Computed values

formula & symmetry & theory & result \\
\hline
rhombohedral NiTe$_{6}$O$_{13}$ & R-3 & r2SCAN+U & nearest neighbours (Te–O) 1.86 Å; nearest neighbours (Ni–O) 2.06 Å \\
rhombohedral VCaCs$_{2}$Br$_{6}$ & R-3m & r2SCAN+U+rVV10 & nearest neighbours (V–Br) 2.63 Å; nearest neighbours (Ca–Br) 2.81 Å; nearest neighbours (Cs–Br) 3.85 Å \\
orthorhombic PtLa$_{5}$Sb$_{2}$ & Pbam & r2SCAN+rVV10 & nearest neighbours (La–Pt) 2.89 Å; nearest neighbours (La–Sb) 3.31 Å \\
SrIn2PaCl8 & Pmmm & r2SCAN+rVV10 & nearest neighbours (Pa–Cl) 2.74 Å; nearest neighbours (Sr–Cl) 2.99 Å; nearest neighbours (In–Cl) 3.04 Å \\